At the r²SCAN+rVV10 level, tetragonal Ba2Bi5Ni (I4mm) shows a bare intraband plasma frequency ħω_p of 3.71 eV, a smallest eigenvalue of the unscreened plasma frequency tensor of 2.90 eV, an energy of the lowest plasmon mode of 10.09 eV, a LSPR quality factor −ε′/ε″ (λ = 633 nm) of 0.57, an absorptance averaged over the solar spectrum in the opaque limit of 39 % and a T_vis of a 10 nm film of 35 %.
At the r²SCAN level, coesite (O2Si) shows a hole band mass in a direction inclined at 18° to [001] of 2.3 m_0, a mh* along b of 3.4 m_0 and a m* of holes at 18° from the normal to (100) of 9.1 m_0.
According to DD-RSH-CAM, Te-site F (F_Te) in cubic TeZn (F-43m) has a (+1/−1) charge transition level above the VBM of 1.57 eV and a (+1/−1) charge transition level below the CBM of 1.23 eV.
According to PBEsol, neutral interstitial In (In_i) in monoclinic ordered In0.25Ga0.75As (Pm) (supercell size: 32 atoms, reference: pure elements) (remark: doubtful: a label or description may not fit the structure that was computed) has a formation enthalpy of 2.20 eV.
According to r²SCAN, Ti5Ge3 deposited on InGaAs2(001) has an interfacial energy γ of 0.23 J m⁻².
At the HSE06 + spin-orbit coupling level, Zn0.1875Cd0.8125Se/GaSb on GaSb(110) (remark: this method failed a lab check: barrier for electrons) shows a conduction band discontinuity ΔEc (positive if higher in the second layer) of 0.667 eV.
At the r²SCAN+U level, monoclinic F7Tl4W (C2/m) shows an effective hole mass parallel to a of 17 m_0.
At the r²SCAN level, CaCo2GeC (Cmcm) shows a stiffness matrix element C11 of 212 GPa, a stiffness matrix element C12 of 79.2 GPa, a stiffness matrix element C13 of 102 GPa, a stiffness matrix element C22 of 273 GPa, a stiffness matrix element C23 of 73.6 GPa and a stiffness matrix element C33 of 249 GPa.
At the r²SCAN level, tetragonal Ba3Nb2O7 (I4/mmm) shows a maximum phonon energy of 83 meV.
According to PBEsol, tetragonal Bi2O2Se (I4/mmm) (at a pressure of 10 GPa) has a theoretical energy band gap of 0.51 eV.
According to PET-OMat-S (machine-learned potential), rhombohedral ordered In0.8Al0.2N (R3m) (uniaxial [1-100] strain of -1.5%) has a lowest ω_opt(Γ) (< 0 if imaginary) of 54.28 1/cm.
According to HSE06, tetragonal ordered ZrTe0.5Se0.5 (P4mm) has a theoretical energy band gap of 0.00 eV.
At the r²SCAN with HSE06 band edges level, cubic Ba2O6SnTi (Fm-3m) (remark: only lower bounds) shows a p-type Fermi-level pinning energy relative to the valence band maximum of 0.89 eV and an n-type doping limit below the CBM of 0.98 eV.
At the r²SCAN level, tetragonal Fe2Ge2Tm (I4/mmm) (remark: metallic, and in good metals electrons carry most of the heat) shows a Pugh's ductility index (B/G) of 2.07, a longitudinal speed of sound of 4.71 km/s, a shear-wave speed cs of 2.55 km/s, an average sound speed v_avg of 2.85 km/s, a Debye temperature of 334 K and a minimum lattice thermal conductivity κ_min of 0.85 W/(m K).
According to r²SCAN, orthorhombic O5Se2Zn (Pbcn) has an electron band mass of 1.50 m_0.
At the r²SCAN level, Ir/Sr site exchange in monoclinic IrO3Sr (charge: 0) (remark: ends as another defect, in which an exchanged atom lies far from the site that it was given) shows an E_f (close antisite pair) of 4.30 eV.
According to r²SCAN+rVV10, a cubic V3Sn(100)/orthorhombic TiSi(210) junction has a work of separation of 3.58 J m⁻², a shortest nearest-neighbour distance across the interface of 2.32 Å and a contact potential difference V_CPD of -0.858 eV.
According to r²SCAN, trigonal Ni2S3Sn (P-3m1) has a Ni 3d partial density of states at the Fermi level per eV per Ni atom of 0.38, a Sn 5s partial density of states at the Fermi level per eV per Sn atom of 0.17, a Sn 5p partial density of states at the Fermi level per eV per Sn atom of 0.15 and a S 3p partial density of states at the Fermi level per eV per S atom of 0.19.
At the r²SCAN level, orthorhombic Ho2S3 (Pnma) shows a stiffness matrix element C11 of 164 GPa, a stiffness matrix element C12 of 51.7 GPa, a stiffness matrix element C13 of 68.0 GPa, a stiffness matrix element C22 of 172 GPa, a stiffness matrix element C23 of 53.2 GPa and a stiffness matrix element C33 of 115 GPa.
At the r²SCAN level, C15 Rh2Y shows an ωp of 3.7 eV, a r.m.s. band velocity at the Fermi level of 0.45 ×10⁶ m/s, a total DOS at the Fermi level (both spins) of 0.47 per eV per atom, a dimensionless electron–phonon coupling (EPC) strength λ of 0.29, a transport electron-phonon coupling constant of 0.30 and a phonon energy at which the cumulative transport electron-phonon coupling reaches half its total of 16 meV.
At the r²SCAN level, monoclinic Bi2Li8O10Pd (C2/m) shows a highest phonon frequency ω_max of 707 1/cm, a highest LO phonon frequency at Γ of 707 1/cm, a DOS-weighted average phonon frequency ωav of 340 1/cm, an equivalent Debye temperature for the first phonon frequency moment of 653 K, a largest phonon band gap of 0 1/cm and a zero-point energy correction of 63.3 meV atom⁻¹.
At the r²SCAN+rVV10 with HSE06 band edges level, O-site Cl (Cl_O) in monoclinic O2Te (C2/c) (remark: further charges may be stable) shows a zero-phonon transition energy for hole capture by the q = -1 defect of 2.28 eV, a dFC (hole capture, initial charge state -1) of 0.72 eV, a mean phonon energy ħω for hole capture at q = -1 of 41 meV, a lower-bound estimate of the Huang–Rhys parameter S for hole trapping in charge state -1 of 17.6, a classical barrier ΔEb for non-radiative hole capture in the -1 charge state of 0.85 eV and an Eem (radiative h⁺ capture, initial charge -1) of 1.56 eV.
At the r²SCAN with HSE06 band edges level, F on O's site in wolframite-type MgWO4 (P2/c) (site 4g at 0.28 0.39 0.06) (remark: further charges may be stable) shows an emission bandwidth at 300 K for hole capture by a center of charge 0 of 0.69 eV.
At the r²SCAN+rVV10 level, (H3O)Cl·H2O (P21/c) shows a Pugh's ductility index (B/G) of 2.36, a longitudinal speed of sound of 4.49 km/s, a shear-wave speed cs of 2.33 km/s, an average sound speed v_avg of 2.61 km/s, a Debye temperature of 368 K and a minimum lattice thermal conductivity κ_min of 1.1 W/(m K).
At the r²SCAN level, CoPd (Cmmm) shows an average QTAIM charge of Co of 0.40 e and an average QTAIM charge of Pd of -0.40 e.
At the r²SCAN level, orthorhombic AgRhS4Sn (Imma) shows an energy separation between the two highest valence bands of 0.16 eV.
At the r²SCAN + spin-orbit coupling level, orthorhombic MnNiZr (Imma) shows a magnetization due to electron spin of 0.70 T.
According to r²SCAN, rhombohedral Ca4O6Rh (R-3c) has a D(EF) of 0.11 per eV per atom.
At the SOGGA11 level, ε1-Cu3Ge (Pmmn) (uniaxial [100] strain of +2%) shows a mean density of states in a window of roughly ±0.2 eV centred on EF of 0.277 states/eV per atom.
At the r²SCAN with HSE06 band edges level, S on the Zn site (S_Zn) in orthorhombic Hg2S3Zn (Cmc2_1) (remark: further charges may be stable) shows an emission FWHM at 300 K for electron capture in charge state +2 of 0.36 eV.
At the PBEsol level, tetragonal MnPd6Ta (P4/mmm) (at a pressure of 10 GPa) shows a mean density of states in a window of roughly ±0.2 eV centred on EF of 0.313 states/eV per atom, a spin polarisation in the vicinity of the Fermi level of 30.91 %, a Voigt–Reuss–Hill shear modulus of 108.8 GPa, a VRH Young's modulus of 285.6 GPa, a C11 of 350.0 GPa and a C12 of 214.0 GPa.
According to r²SCAN, MgZn2SeO6 (C2/c) has an electric field gradient Vzz at Mg of 1.55 ×10²¹ V/m², a magnesium electric field gradient (EFG) asymmetry parameter of 0.28, a Mg NQCC (absolute value) of 7.48 MHz, a highest zero-field quadrupole resonance frequency of the Mg nuclei of 2.21 MHz, an electric field gradient Vzz at Zn of 3.18 ×10²¹ V/m² and a zinc electric field gradient (EFG) asymmetry parameter of 0.93.